Calculations on InAlN<sub>2</sub> (R3m) with WC yield a unit cell volume (hexagonal axes) of 157.2 Å³ and a number of formula units Z of 3.
Calculations on Ag<sub>2</sub>S (P4<sub>3</sub>2<sub>1</sub>2) with DFT-PBEsol yield a unit cell volume of 230.1 Å³ and a number of formula units Z of 4.
Calculations on HfAu2 (I4/mmm) with BLYP yield a cell volume (Z = 2) of 118.9 Å³.
Calculations on Sn<sub>2</sub>GeSiSe<sub>8</sub> (Pmmm) with DFT (r2SCAN) yield a unit-cell volume (12 atoms) of 304.2 Å³.
Calculations on Ni<sub>3</sub>Mo<sub>8</sub>N<sub>12</sub> (C2/m) with DFT (r2SCAN) yield a cell volume V (46 atoms) of 488.1 Å³ and a volume per atom of 10.61 Å³.
With DFT-PBEsol, we obtain for Sr<sub>3</sub>Cu<sub>2</sub>AgAs<sub>3</sub> (R32) a volume of the conventional unit cell (hexagonal axes, 27 atoms) of 613.3 Å³.
With PET-OMat-S (machine-learned potential), we obtain for Nb3VO8 (Cmmm) a unit cell volume of 289.8 Å³ and a number of atoms in the cell of 24.
With DFT (LDA), we obtain for Si (Ia-3) a cell volume of 283.9 Å³ and a number of atoms in the cell of 16.
Calculations on body-centered cubic V with DFT-PBE yield a conventional cell volume of 26.95 Å³ and a number of atoms in the cell of 2.
Calculations on TiWCN (P3) with DFT-PBE yield a cell volume V (Z = 3) of 131.3 Å³.
Calculations on TiBr<sub>2</sub>Cl (Amm2) with r2SCAN+D3(BJ) yield a unit-cell volume of 427.0 Å³ and a number of atoms in the cell of 16.
Calculations on PtLiZn (I4mm) with DFT (LDA) yield a cell volume of 75.98 Å³ and a number of atoms in the cell of 6.
Calculations on MgCdSn<sub>2</sub>P<sub>2</sub>As<sub>2</sub> (P1) with HSEsol yield a unit cell volume of 207.0 Å³ and a number of formula units Z of 1.
Calculations on InWO (P-1) with r2SCAN+rVV10 yield a cell volume (Z = 12) of 630.7 Å³ and a volume per atom of 17.52 Å³.
With r2SCAN+rVV10, we obtain for Sn<sub>2</sub>S<sub>3</sub>Se (Cm) a volume of the unit cell (12 atoms) of 286.4 Å³.
With DFT (r2SCAN), we obtain for Sc<sub>6</sub>BiAs<sub>2</sub>Te<sub>3</sub> (C2/m) a unit cell volume of 579.1 Å³, a number of atoms in the cell of 24 and a volume per atom of 24.13 Å³.
With optB88-vdW, we obtain for Ni2PtCo (P4/mmm) a cell volume V (Z = 1) of 48.81 Å³ and a volume per atom of 12.20 Å³.
Calculations on elpasolite Cs<sub>2</sub>NaScCl<sub>6</sub> with PET-MAD-S 1.6 (machine-learned potential) yield a volume of the conventional unit cell (Z = 4) of 1156 Å³.
Calculations on CaZnPt<sub>2</sub>F<sub>12</sub> (P-1) with DFT-PBEsol yield a unit cell volume of 208.1 Å³ and a number of atoms in the cell of 16.
With DFT-PBEsol, we obtain for YSc<sub>2</sub>Ga<sub>3</sub>N<sub>6</sub> (Cm) a volume of the unit cell of 265.9 Å³, a number of atoms in the cell of 24 and a volume per atom of 11.08 Å³.
With DFT (r2SCAN), we obtain for Er<sub>12</sub>Re<sub>5</sub>C<sub>15</sub> (P-62m) a cell volume V of 490.6 Å³ and a number of formula units Z of 1.
With PW91, we obtain for AlInSc<sub>2</sub>O<sub>6</sub> (R3) a cell volume V (hexagonal axes) of 341.0 Å³, a number of atoms in the cell of 30 and a volume per atom of 11.37 Å³.
With EAM (force field), we obtain for CoAu (P4/mmm) a volume of the conventional unit cell of 28.05 Å³ and a number of atoms in the cell of 2.
With r2SCAN+rVV10, we obtain for Cs<sub>2</sub>SnBi<sub>2</sub> (Ibam) a volume of the conventional unit cell of 977.0 Å³ and a number of formula units Z of 4.
With hybrid DFT (HSE06), we obtain for Cd<sub>4</sub>S<sub>3</sub>Se (Pmm2) a volume of the conventional unit cell (8 atoms) of 210.6 Å³.
With r2SCAN+U, we obtain for V3BO6 (Pnma) a cell volume V of 386.4 Å³ and a number of atoms in the cell of 40.
Calculations on Sc<sub>2</sub>In<sub>2</sub>O (R-3m) with optPBE-vdW yield a cell volume V (hexagonal axes) of 288.7 Å³ and a number of atoms in the cell of 15.
With PET-OMat-S (machine-learned potential), we obtain for LuPd<sub>2</sub>Au<sub>2</sub> (C2/m) a unit cell volume (Z = 2) of 178.7 Å³.
With SevenNet-0 (machine-learned potential), we obtain for BaIn2O4 (P21/m) a volume of the unit cell (14 atoms) of 229.1 Å³.
Calculations on WMoSe<sub>4</sub> (R3m) with HSE06+D3 yield a unit-cell volume (hexagonal axes, 18 atoms) of 355.7 Å³ and a volume per atom of 19.76 Å³.
With DFT (r2SCAN), we obtain for Zn<sub>6</sub>PAs<sub>3</sub> (R-3m) a unit cell volume (hexagonal axes) of 586.2 Å³ and a number of formula units Z of 3.
With HSE06+D3, we obtain for CNCl (Pmmn) a unit-cell volume of 122.8 Å³ and a number of formula units Z of 2.